compound; symmetry; theory; result
Ag2FePbS4; Fmm2; PBEsol; "conventional cell volume 715.8 Å³; number of formula units Z 4"
MgTiPtZn; F-43m; r²SCAN+SOC; conventional cell volume (Z = 4) 247.5 Å³